DFT results

r²SCAN gives Li$_4$BN$_2$Cl (#166) a ρ of 1.64 g cm⁻³.
r²SCAN predicts that double perovskite Sr$_2$CuOsO$_6$ has a ρ of 7.10 g cm⁻³, a cohesive energy of 5.23 eV atom⁻¹ and a density of states at the Fermi energy of 0.46 per eV per atom.
r²SCAN gives NpHfN$_2$ (#166) a ρ of 13.94 g cm⁻³, a ΔE vs. competing phases of -47 meV atom⁻¹, a cohesive energy of 6.87 eV atom⁻¹ and a density of states at the Fermi energy of 0.54 per eV per atom.
r²SCAN gives Mn$_3$SiC (#166) a ρ of 5.63 g cm⁻³, a ΔE vs. competing phases of 147 meV atom⁻¹, a cohesive energy of 4.48 eV atom⁻¹ and a density of states at the Fermi energy of 0.74 per eV per atom.
r²SCAN+rVV10 gives SrTeS2 (P-421m) a ρ of 4.72 g cm⁻³, a ΔE vs. competing phases of 80 meV atom⁻¹ and a cohesive energy of 3.84 eV atom⁻¹.
r²SCAN predicts that Li$_4$PtZnGe$_2$ (#160) has a ρ of 6.47 g cm⁻³, a cohesive energy of 3.16 eV atom⁻¹ and a density of states at the Fermi energy of 0.24 per eV per atom.
r²SCAN predicts that half-Heusler TiRhSb has a ρ of 7.96 g cm⁻³, a ΔE vs. competing phases of -278 meV atom⁻¹ and a cohesive energy of 5.16 eV atom⁻¹.
r²SCAN predicts that Ba2CoO4 (Cmcm) has a ρ of 5.15 g cm⁻³ and a cohesive energy of 5.09 eV atom⁻¹.